triclinic C13H10F3N3O2 (space group No. 2) | r²SCAN+rVV10 | cell volume V 592.7 Å³ | number of formula units Z 2
hexagonal Mg3AuGa3Ge2 (space group No. 189) | DFT-PBEsol | cell volume V (Z = 1) 163.6 Å³ | volume per atom 18.18 Å³
tetragonal zirconia | DFT (LDA) | conventional cell volume (Z = 2) 64.78 Å³ | volume per atom 10.80 Å³
tetragonal Mg9InAl2 (space group No. 123) | DFT-r2SCAN | cell volume V (Z = 1) 254.2 Å³
orthorhombic HfZrB2 (space group No. 38) | DFT-r2SCAN | cell volume V (8 atoms) 105.9 Å³ | volume per atom 13.24 Å³
rhombohedral Ir2Cu2AgZn4Al (space group No. 166) | r²SCAN+rVV10 | unit-cell volume (hexagonal axes, Z = 3) 401.7 Å³ | volume per atom 13.39 Å³
monoclinic Ce2W3O12 (space group No. 15) | r²SCAN+U | unit cell volume 1016 Å³ | number of atoms in the cell 68
tetragonal Mg6CuZn (space group No. 139) | BLYP | unit cell volume (Z = 2) 327.9 Å³